First-principles data

## Ca5Al2Sb6 (Pbam, no. 55), gap: HSE06, wavelength: 365, period: 100, width: 30, height: 200
r2SCAN with the gap of HSE06, with independent particles results
optical constant n of the film at a wavelength of 365 nm: 3.95
imaginary part of the film's refractive index at 365 nm: 2.36